| crystal | space group | case | theory | result |
|---|---|---|---|---|
| tetragonal BaMgIn$_3$ | I$\bar{4}$m2 | -1.5% [100] uniaxial strain | HSE06 | computed band gap E$_g$ 0.00 eV |
| orthorhombic YAlSeS$_2$ | Pnma | - | r2SCAN+rVV10 | cell volume per atom 20.2 Å³/atom |